At the r2SCAN level, MgGa5 intermetallic (space group Cmmm) shows a first-neighbor distance r(Ga–Ga) of 2.87 Å and a nearest-neighbour bond length d(Mg–Ga) of 2.94 Å. According to r2SCAN, AgMg4As3O12 (space group I-42d) has a nearest-neighbour bond length d(As–O) of 1.69 Å, a nearest-neighbour bond length d(Mg–O) of 2.03 Å and a nearest-neighbour bond length d(Ag–O) of 2.38 Å. At the r2SCAN level, Mg2In3TiS8 (magnesium indium titanium sulfide) (space group R-3m) shows a nearest-neighbour bond length d(Mg–S) of 2.45 Å, a nearest-neighbour bond length d(Ti–S) of 2.53 Å and a nearest-neighbour bond length d(In–S) of 2.60 Å. At the r2SCAN level, CaPtRhO6 (calcium platinum rhodium oxide) (space group P-31c) shows a nearest-neighbour bond length d(Rh–O) of 1.95 Å, a nearest-neighbour bond length d(Pt–O) of 1.97 Å and a nearest-neighbour bond length d(Ca–O) of 2.36 Å. According to r2SCAN, Zr3NbC4 (space group Cmmm) has a nearest-neighbour bond length d(Nb–C) of 2.28 Å and a nearest-neighbour bond length d(Zr–C) of 2.32 Å. At the r2SCAN+rVV10 level, C15H13BrCl2N2O3 (space group P-1) shows a nearest-neighbour bond length d(C–Cl) of 1.72 Å and a nearest-neighbour bond length d(C–Br) of 1.89 Å. At the r2SCAN level, LiNb3O8 (lithium niobium oxide) (space group Cm) shows a nearest-neighbour bond length d(Nb–O) of 1.73 Å and a nearest-neighbour bond length d(Li–O) of 1.87 Å. According to r2SCAN, Ca2Pd5Pt5 intermetallic (space group Pmmm) has a first-neighbor distance r(Pt–Pt) of 2.64 Å, a nearest-neighbour bond length d(Pd–Pt) of 2.66 Å and a nearest-neighbour bond length d(Ca–Pd) of 3.05 Å. At the r2SCAN+rVV10 level, Tl3Cs3GeBr8 (space group R-3m) shows a nearest-neighbour bond length d(Ge–Br) of 2.85 Å, a nearest-neighbour bond length d(Tl–Br) of 3.31 Å and a nearest-neighbour bond length d(Cs–Br) of 3.52 Å. According to r2SCAN+U, YCrNpO6 (yttrium chromium neptunium oxide) (space group P-31c) has a nearest-neighbour bond length d(Cr–O) of 1.99 Å, a nearest-neighbour bond length d(Np–O) of 2.07 Å and a nearest-neighbour bond length d(Y–O) of 2.30 Å. According to r2SCAN+U, ZnNiTcO4 (zinc nickel technetium oxide) (space group P1) has a nearest-neighbour bond length d(Ni–O) of 1.91 Å, a nearest-neighbour bond length d(Zn–O) of 1.96 Å and a nearest-neighbour bond length d(Tc–O) of 1.98 Å. According to r2SCAN, Sc3IrGa2Al3 intermetallic (space group P-62m) has a nearest-neighbour bond length d(Ir–Al) of 2.59 Å, a nearest-neighbour bond length d(Ga–Al) of 2.60 Å and a nearest-neighbour bond length d(Sc–Ir) of 2.79 Å. At the r2SCAN+rVV10 level, Sr6RhPd intermetallic (space group Amm2) shows a nearest-neighbour bond length d(Sr–Rh) of 2.99 Å and a nearest-neighbour bond length d(Sr–Pd) of 3.07 Å. According to r2SCAN, Cs3NaMg2Pb2 intermetallic (space group Pm) has a nearest-neighbour bond length d(Mg–Pb) of 2.83 Å, a nearest-neighbour bond length d(Na–Pb) of 3.39 Å and a nearest-neighbour bond length d(Cs–Pb) of 3.88 Å. At the r2SCAN level, YMn2C2 (yttrium manganese carbide) (space group Fddd) shows a nearest-neighbour bond length d(Mn–C) of 1.92 Å and a nearest-neighbour bond length d(Y–C) of 2.58 Å. According to r2SCAN, ordered ZnGa2.5Al2.5 (space group C2/m) has a nearest-neighbour bond length d(Zn–Al) of 2.61 Å, a nearest-neighbour bond length d(Ga–Al) of 2.67 Å and a first-neighbor distance r(Ga–Ga) of 2.73 Å.